* Nb2VMo3 (P4/mmm): r²SCAN mean Bader basin volume V_Bader of Nb 14.8 Å^3, mean Bader basin volume V_Bader of V 11.3 Å^3, mean Bader basin volume V_Bader of Mo 18.2 Å^3
* monoclinic Rb2LaCeS4 (P2/m, no. 10): r2SCAN+rVV10 μ_Ce 1.00 Bohr magnetons
* K2Sc2NpS6 (C2/m): r2SCAN+rVV10 shifted to the HSE06 gap refractive index in the long-wavelength limit 2.18, electronic dielectric constant 4.74, refractive index at a wavelength of 589 nm 2.28, long-wavelength birefringence 0.196, 589 nm birefringence 0.244, Abbe number 15
* orthorhombic Ba2CaSb2 (Ibam, no. 72): r2SCAN+rVV10 electron effective mass m_n* (density of states) 0.39 m0, N_c at 300 K 6e+18 cm^-3, energy separation to the next conduction band 0.09 eV, hole effective mass m_p* 0.39 m0, m_h* (DOS) 0.51 m0, VB effective density of states at 300 K 9.2e+18 cm^-3
* orthorhombic Ca4Cu3Si (Pmm2, no. 25): r²SCAN unscreened plasma energy of the conduction electrons 3.33 eV, smallest principal Drude plasma energy ħω_p 2.01 eV, lowest plasmon frequency 10.89 eV, Q_LSP (−ε′/ε″) at 633 nm 0.41, solar energy absorption of an opaque layer 43 %, visible transmittance T_vis at a film thickness of 10 nm 42 %
* La2Ga3Ge2 (C2/m): r²SCAN compression modulus 70 GPa
* triclinic Sr2HIO6 (P1, no. 1): HSE06 computed smallest direct band-gap energy E_g,dir 4.41 eV, computed energy gap including spin-orbit interaction 4.41 eV, computed minimum direct band gap with spin-orbit coupling 4.41 eV
* hexagonal ZrNbGaC (P-6m2, no. 187): r²SCAN (remark: doubtful: the average over energy may be far from the value at the Fermi level itself, and can even change the other way) density of states N(E) averaged over approximately E_F ± 0.2 eV 0.325 states/eV per atom
* rhombohedral Ag5IO6 (R-3c, no. 167): BLYP heat of formation -0.14 eV atom⁻¹
* rhombohedral Sn3Ge7 (R3m, no. 160): MS-PBEl density of states N(E) averaged over approximately E_F ± 0.2 eV 0.095 states/eV per atom
* tetragonal YRu4Sn6 (I-42m, no. 121): r²SCAN resistivity temperature coefficient α at 300 K 0.35 % per K, ρ(77 K) 50 μΩ cm, 8 nm wire resistivity at 300 K along the best of three axes 280 μΩ cm, current-weighted electron mean free path at 300 K 1.6 nm, Drude relaxation time at 300 K 7.6 fs, Wiedemann–Franz electronic thermal conductivity at 300 K 2.7 W/(m·K)
* InSb(110)/LiC(101) stack: r2SCAN+rVV10 work of separation 0.19 J/m², closest atomic contact across the interface 2.97 angstrom, interface dipole potential -0.01 eV
* Rb2S(111)/ZnO(10-10) stack: r2SCAN+rVV10 work of separation 0.667 J/m², closest atomic contact across the interface 2.27 angstrom, interface dipole potential -1.46 eV
* trigonal RbMgInBr6 (P-31c, no. 163): r2SCAN+rVV10 shifted to the HSE06 gap refractive index in the long-wavelength limit 1.78, electronic dielectric constant 3.17, refractive index at a wavelength of 589 nm 1.82, long-wavelength birefringence 0.024, 589 nm birefringence 0.031, Abbe number 26
* triclinic Y2Cr3O12 (P-1, no. 2): r²SCAN volume per atom 12.9 A^3/atom
* trigonal Ge2SiAs3 (P-3m1, no. 164): PBEsol with the coupling to phonons electronic heat capacity coefficient γ_el 8.43 mJ/(mol K²)
* tetragonal Ta5B2As (I4/mcm, no. 140): r²SCAN mean net atomic charge of Ta from Bader analysis 0.88 e, mean net atomic charge of B from Bader analysis -1.42 e, mean net atomic charge of As from Bader analysis -1.58 e
* ScPt(110)/BaSiO3(001) stack, lattice match 2: r2SCAN+rVV10 (remark: this method failed a lab check: work of separation) work of separation 1.47 J/m²
* matlockite-type LaOCl, at 300 K: r²SCAN κ_lat 5.3 W/(m·K), isotopically pure lattice thermal conductivity 5.4 W/(m·K), lattice contribution to the thermal conductivity with 100 nm grains 4.1 W/(m·K), lattice component of thermal diffusivity 2.8 mm²/s, volumetric heat capacity at constant volume 1.88 MJ/(m³ K), anharmonic phonon line width in % of frequency (heat-capacity-weighted average) 1.9
* trigonal Sn5Si2C (P3m1, no. 156), at 4 GPa: r²SCAN relative volume variation -5.817 %
* rhombohedral Bi2NiAlO6 (R3, no. 146): r2SCAN+U shifted to the HSE06 gap refractive index in the long-wavelength limit 2.81, electronic dielectric constant 7.92, refractive index at a wavelength of 589 nm 1.86, long-wavelength birefringence 0.518, 589 nm birefringence 0.762, threshold energy for direct absorption of 1 per micrometer 1.23 eV
* rhombohedral BaGeF6 (R-3m, no. 166), gallium dopant on a germanium site: r2SCAN with HSE06 band edges (remark: further charges may be stable) ZPL (e⁻ capture at q = 0) 5.87 eV, relaxation energy for electron capture in charge state 0 2.08 eV, mean phonon energy ħω for electron capture at q = 0 35 meV, lower bound on the Huang–Rhys factor S for electron capture in charge state 0 60.2, classical barrier for nonradiative electron capture in the 0 charge state 1.72 eV, peak emission energy E_em for electron capture at charge 0 (if radiative) 3.79 eV
* monoclinic Pd4Pt5Cu2 (C2/m, no. 12): r²SCAN mean net atomic charge of Pd from Bader analysis 0.03 e, mean net atomic charge of Pt from Bader analysis -0.18 e, mean net atomic charge of Cu from Bader analysis 0.38 e
* D88 Ti5Si3, single phosphorus impurity atom: r²SCAN (remark: it replaces Si; with a chemical potential of -2.13 eV for the replaced atom) ΔH_sol (elemental solute reference) -3.29 eV